formula  symmetry  method  result
purple plague (Al2Au)  -  DFT (PBEsol)  unit cell volume (12 atoms) 217.2 Å³
La2Au2CuPt3  Cm  PET-OMat-S (machine-learned potential)  unit cell volume (16 atoms) 332.7 Å³; volume per atom 20.79 Å³
ZrPdS4  P2/m  rVV10  unit cell volume 125.6 Å³; number of formula units Z 1
HfZr2Pt3  Immm  r2SCAN meta-GGA  unit cell volume 227.2 Å³; number of atoms in the cell 12
Sr3Bi2O4Te2  R-3m  r2SCAN+D3(BJ)  unit cell volume (hexagonal axes) 715.6 Å³; number of atoms in the cell 33; volume per atom 21.68 Å³
TiW4  I4/m  PET-MAD-S 1.6 (machine-learned potential)  unit cell volume (10 atoms) 159.8 Å³
cubic indium phosphide  F-43m  PBE+D3(BJ)  unit cell volume 206.3 Å³; number of atoms in the cell 8; volume per atom 25.79 Å³
LiOsWO6  Pbcn  r2SCAN+rVV10  unit cell volume (Z = 4) 385.9 Å³
lutetium (Lu)  P6_3/mmc  PBEsol, at 300 K with vibrations, on the crystal relaxed again in that  unit cell volume 55.40 Å³; number of atoms in the cell 2; volume per atom 27.70 Å³
K2MgGeS4  I-4  r2SCAN meta-GGA  unit cell volume (16 atoms) 421.4 Å³
C9H13N5O6  P-1  r2SCAN+rVV10  unit cell volume 566.3 Å³; number of atoms in the cell 66; volume per atom 8.580 Å³
LaAgZnIn  F-43m  MACE-MPA-0 (machine-learned potential)  unit cell volume 369.1 Å³; number of formula units Z 4